Simulation summary

1. Co2Ir [P6/mmm, #191]: DFT (r2SCAN) formation energy relative to the convex hull 44 meV per atom, cohesive energy per atom 5.48 eV atom⁻¹, density of states at the Fermi level 0.61 per eV per atom, bare Sommerfeld coefficient 4.29 mJ/(mol K²), mass per unit volume 14.03 g/cc, energy of formation including the spin-orbit interaction 0.044 eV atom⁻¹